DFT results

Calculations on monoclinic Cr2MoNbC2 (space group Pm, monoclinic) with HSE03 yield a calculated bandgap energy of 0.00 eV.
With r2SCAN+rVV10, we obtain for triclinic C20H16Cl2O4S2 (space group P-1, triclinic) a calculated minimum direct band gap of 3.48 eV.
With r2SCAN+rVV10 with HSE06 band edges, we obtain for Cl on S's site in 1T-TiS2 (space group P-3m1) a (0/1+) defect level above the top of the valence band of 0.62 eV and a (0/1+) defect level below the bottom of the conduction band of 0.00 eV.
Calculations on tetragonal ZrHf4C4 (space group I4/m, tetragonal) with r2SCAN yield a rigidity modulus of 153 GPa, an elastic modulus of 366 GPa, a Poisson ratio (ν) of 0.20, a crystallographic density D_x of 11.2 g cm⁻³, a bulk modulus under hydrostatic loading of 201 GPa and an elastic anisotropy index Aᵁ of 0.04.
With r2SCAN with HSE06 band edges, we obtain for P on Al's site in GaAlP2 (space group I-42d) (in the growth that favours it most) a ΔH_f (E_F = E_VBM + E_g/2) of 1.66 eV.
Calculations on trigonal ZnMgO2 (space group P3m1, trigonal) with r2SCAN (remark: signs depend on the cell's orientation) yield a second harmonic generation (SHG) coefficient d33 of 6.90 pm/V, a second harmonic generation (SHG) coefficient d31 of -2.50 pm/V and a second harmonic generation (SHG) coefficient d22 of 1.64 pm/V.
Calculations on tetragonal In11PtLa3 (space group P4/mmm, tetragonal) with r2SCAN yield a real part ε_1 of the complex permittivity for 633 nm light of -16 and an absorptive part ε_2 of the complex permittivity for 633 nm light of 27.
Calculations on tetragonal PtIr3Mg2Ge4 (space group P-4m2, tetragonal) with r2SCAN yield a ΔH_f of -0.39 eV/atom.